crystal & symmetry & functional & remark & total magnetic moment per formula unit [μB] \\
\hline
monoclinic Fe1 Ni1 O5 V1 & C2/c & r2SCAN+U & - & 0.00 \\
Rb2Sn2O3 & R-3m & r2SCAN+rVV10 & - & 0.00 \\
Y2CoMnO6 & R-3 & r2SCAN-L & another spin order may be lower & 4.0 \\
EuMoBC & Pnma & PBE+U & another spin order may be lower & 6.95 \\